First-principles data

With MPB, on r²SCAN with the gap of HSE06, we obtain for Ta2AlO6 [#136] a short-wavelength limit of anomalous group-velocity dispersion in a waveguide of 1425 nm.